Simulation summary

Compound; Space group; System; Theory; Remark; Result
β-RbSmMo2O8; -; Mg on the Sm site; r2SCAN with HSE06 band edges; 4f levels left out; "(0/−1) acceptor level above the valence band 1.62 eV; (0/−1) acceptor level below the conduction band 3.49 eV"
Rb2LiBaBr5; Cmc21; -; HSE06; -; theoretical Eg 5.45 eV
HfZrMn2Fe2P4; C222; -; TM; -; average volume per atom 12.6 A^3/atom
PdF3; R-3c; +5.4% shear strain between [1-100] and [11-20]; PBEsol; -; "average DOS within approximately ±0.2 eV of the Fermi level 0.688 states/eV per atom; energy difference ΔE with respect to the unstrained lattice 1.883 meV atom⁻¹; shear stress τ 0.865 GPa"
La2CuZn4Ga3; P-4m2; -; r2SCAN; -; "C11 154 GPa; C12 30.2 GPa; C13 62.4 GPa; C33 121 GPa; C44 50.9 GPa; C66 40.5 GPa"
Rb2Ti2O5; C2/m; -; r2SCAN; -; "electron polaron level below the CBM 1.25 eV; self-trapping energy EST for electrons 0.45 eV; Ti-site electron polaron level below the conduction band edge 1.25 eV"
Bi2GeO5; Pnma; -; r2SCAN; -; "electron effective mass me* along the b direction 0.40 m₀; electron effective mass me* along the a direction 0.84 m₀; electron effective mass along c 1.5 m₀"
C16H12CuN4O4; C2/c; -; r2SCAN+rVV10; -; C46 5.2 GPa
alpha-MoSi2; I4/mmm; dilute Zr solute; r2SCAN; it replaces Mo; "ΔH_sol at saturation 1.99 eV; volume change 8.4 Å³ per solute atom"
Rh4IrCu; C2/m; -; r2SCAN; -; total spin magnetization with SOC 0.28 μB per formula unit
cubic Xe (100)/tetragonal Ba2ZnN2 (001) junction, lattice match 2; -; -; r2SCAN+rVV10; -; "work per unit area to separate the interface into two free surfaces 0.187 J/m^2; smallest cross-interface atomic separation 4.02 Å; interface dipole -0.440 eV"
TlSr2MnCl8; P2/m; -; r2SCAN+U+rVV10; -; formation enthalpy -1.94 eV atom⁻¹